Q: What does HSE06 give for an Al-on-Hf substitution (AlHf) in polar orthorhombic HfO$_2$ [Pca2$_1$] (remark: shallow levels aren't counted)?
A: The lowest stable charge is -1 e.